Calculated properties

PBE+U gives orthorhombic BaBi$_2$O$_9$V$_2$ [Cmc2$_1$] a conventional cell volume of 900.5 Å³, a number of formula units Z of 4 and a volume per atom of 16.08 Å³. DFT (r2SCAN) predicts that tetragonal AuCu$_3$Pd$_{12}$ [P4/mmm] has a conventional cell volume (16 atoms) of 231.7 Å³ and a volume per atom of 14.48 Å³. DFT-PBEsol predicts that tetragonal Cs$_5$CuO$_2$Te [P4/mmm] has a conventional cell volume of 325.9 Å³ and a number of formula units Z of 1. DFT-PBE predicts that trigonal O$_2$Sn [P3$_2$21] has a conventional cell volume of 166.1 Å³ and a number of formula units Z of 3.